Computed values

Ca1 Cl6 Mn1 Pb1 (P-31c) was studied in r2SCAN+U+rVV10 (remark: without LO-TO splitting), where its ω_max(Γ) equals 296 cm^-1.